1. Cs3MnF7 in P4/mbm: r2SCAN + SOC m<sub>L</sub>(Mn) with spins along the c direction -0.017 μ_B
2. Fe3Co in Cmmm: r2SCAN + SOC m<sub>L</sub>(Co) with spins along the c direction 0.063 μ_B, orbital magnetic moment of cobalt with spins along the b axis 0.063 μ_B
3. V2CrMn5B2 in P4/mbm: r2SCAN + SOC m<sub>L</sub>(V) with spins along the c direction -0.025 μ_B, orbital moment per V atom (M ∥ a) -0.025 μ_B
4. MnSnTe4 in P2/m: r2SCAN + SOC orbital magnetic moment of manganese with spins along the b axis 0.055 μ_B
5. CrCoB in Fmmm: r2SCAN + SOC orbital magnetic moment of cobalt with spins along the b axis 0.045 μ_B, orbital moment per Co atom (M ∥ a) 0.033 μ_B
6. Mg-Co-Al compound MgCo<sub>2</sub>Al in #123: r2SCAN + SOC m<sub>L</sub>(Co) with spins along the c direction 0.076 μ_B, orbital moment per Co atom (M ∥ a) 0.049 μ_B
7. Ti-Mo-Fe compound TiMo<sub>3</sub>Fe<sub>8</sub> in #156: r2SCAN + SOC m<sub>L</sub>(Ti) with spins along the c direction -0.005 μ_B
8. barium nickel ruthenium oxide BaNiRuO<sub>6</sub> in #5: r2SCAN + SOC Ni orbital moment for magnetization along [−0.21 0 1] 0.024 μ_B, Ru orbital moment for magnetization along [−0.21 0 1] -0.008 μ_B, orbital magnetic moment of nickel with spins along the b axis 0.019 μ_B, orbital magnetic moment of ruthenium with spins along the b axis -0.034 μ_B